## Mg3MoO6 in R3
r2SCAN, quasi-harmonic to first order, at constant pressure, with the electrons' part, if any results
C_P (r²SCAN, T = 300 K): 187 J/(mol K)

## anti-CdI2-type tantalum hemicarbide (Ta2C)
r2SCAN, quasi-harmonic to first order, at constant pressure, with the electrons' part, if any results
C_P (r²SCAN, T = 300 K): 60.3 J/(mol K)
lab value: heat capacity 60.95 J/(mol K) (298.15 K)

## PdOs15Si16 in R3
r2SCAN, quasi-harmonic to first order, at constant pressure, with the electrons' part, if any results
C_P (r²SCAN, T = 300 K): 704 J/(mol K)

## Ga2CaN2 in R-3m
r2SCAN, quasi-harmonic to first order, at constant pressure, with the electrons' part, if any results
C_P (r²SCAN, T = 300 K): 101.5 J/(mol K)